{"formula": "Sr2In", "sg": "P-62m", "xc": "r²SCAN+SOC", "unit cell volume [Å³]": 362.0, "number of formula units Z": 3}
{"formula": "zinc-blende indium monoarsenide", "xc": "vdW-DF2", "unit cell volume (Z = 4) [Å³]": 259.0}
{"formula": "TiGeO4", "sg": "Cmmm", "xc": "r2SCAN", "unit cell volume [Å³]": 118.6, "number of atoms in the cell": 12}
{"formula": "hcp gold", "xc": "r2SCAN", "remark": "doubtful", "unit cell volume (2 atoms) [Å³]": 35.24}
{"formula": "In3Y4Lu", "sg": "P-31m", "xc": "r2SCAN", "unit cell volume (Z = 2) [Å³]": 461.6}
{"formula": "rock-salt LiCl", "sg": "Fm-3m", "xc": "PBEsol", "unit cell volume (Z = 4) [Å³]": 129.8, "volume per atom [Å³]": 16.23}
{"formula": "Al2ZnSeS3", "sg": "Cm", "xc": "PBEsol", "unit cell volume [Å³]": 293.1, "number of atoms in the cell": 14, "volume per atom [Å³]": 20.94}
{"formula": "HfCu4Zn8", "sg": "I4/mmm", "xc": "r2SCAN", "unit cell volume (Z = 2) [Å³]": 354.1, "volume per atom [Å³]": 13.62}
{"formula": "ZrPd2CoO6", "sg": "P2/m", "xc": "r²SCAN+U", "unit cell volume (10 atoms) [Å³]": 114.9}
{"formula": "Nb2TiB6", "sg": "R-3m", "xc": "SCAN+rVV10", "unit cell volume (hexagonal axes) [Å³]": 241.7, "number of formula units Z": 3}
{"formula": "WTaC", "sg": "P3m1", "xc": "PET-OMAD-S (machine-learned potential)", "unit cell volume (3 atoms) [Å³]": 38.75}
{"formula": "Ni2Cu2Pd4Mn", "sg": "Imm2", "xc": "MACE-MPA-0 (machine-learned potential)", "unit cell volume [Å³]": 244.8, "number of formula units Z": 2}